DFT results

When Sn2AsS (R-3m) is calculated with DFT-LDA, the formation enthalpy is -0.23 eV atom⁻¹. We ran r2SCAN shifted to the HSE06 gap on Rb4KAg3F12 (I4/mmm) and found that its theoretical E$_{onset}$ − E$_g$ is 0.05 eV, its direct-transition absorption onset at α = 10 × 10⁴ cm⁻¹ is 1.41 eV, its direct-transition absorption coefficient α(589 nm) is 57 per μm and its limiting efficiency of a 0.5-micrometre-thick solar cell based on the direct absorption spectrum is 31.9 %. We ran r2SCAN meta-GGA on TaNiPt (Amm2) (1 + 1 superlattice) and found that its formation enthalpy is -0.53 eV atom⁻¹. When Rb$_2$Pb$_2$O$_3$ (I2$_1$3) is calculated with HSEsol, the theoretical direct gap E$_g$^dir is 2.45 eV, the theoretical band gap with SOC is 1.78 eV, the ρ is 6.48 g/cm3 and the energy relative to competing phases is -58 meV per atom. When V$_2$Mn$_3$Al (P4/mmm) is calculated with DFT (PBEsol), the formation enthalpy is -0.30 eV atom⁻¹. We ran r2SCAN+rVV10 on C$_2$H$_5$LiO$_2$ (Pbca) and found that its single-layer thickness (outermost atoms, center to center) is 6.53 angstrom, its interlayer d-spacing of the bulk is 7.88 angstrom and its minimum interatomic separation between neighbouring layers is 2.28 angstrom. When LaRhPdGa$_2$ (I-4m2) is calculated with r2SCAN meta-GGA, the reflectivity for light of wavelength 450 nm is 48 %, the reflectivity for light of wavelength 550 nm is 50 %, the reflectivity for light of wavelength 633 nm is 58 % and the reflectivity for light of wavelength 650 nm is 59 %. When Sr$_2$Ag$_4$SnSb$_3$ (P-4m2) is calculated with r2SCAN+rVV10, the real permittivity ε′ at 633 nm is 6.8 and the absorptive part ε$_2$ of the complex permittivity for 633 nm light is 11. When CdPo (F-43m) is calculated with HSE06+D3, the magnetization M is 0.00 μ_B/atom. When an O-site vacancy (V$_{\mathrm{O}}$) in rock-salt strontia (Fm-3m) is calculated with DD-RSH-CAM (remark: further charges may be stable), the double donor level (+1/+2) above E$_v$ is 3.14 eV, the double donor level (+1/+2) below E$_c$ is 3.25 eV, the donor level (0/+1) above E$_v$ is 4.85 eV and the donor level (0/+1) below E$_c$ is 1.54 eV. When Ba$_2$ZnBi$_2$ (Ibam) is calculated with r2SCAN+rVV10, the formation enthalpy is -0.94 eV atom⁻¹. We ran r2SCAN meta-GGA on K$_2$ScSi$_4$O$_{10}$F (I4/m) and found that its average net Bader charge per K atom is 0.88 e, its average net Bader charge per Sc atom is 2.23 e, its average net Bader charge per Si atom is 3.34 e, its average net Bader charge per O atom is -1.66 e and its average net Bader charge per F atom is -0.80 e.